[r2SCAN with the gap of G0W0@r2SCAN, with independent particles] Zn2TaN3 [Cmc21], gap: G0W0: largest principal value of the long-wavelength refractive index n∞ = 2.47, Wemple–DiDomenico oscillator energy = 7.4 eV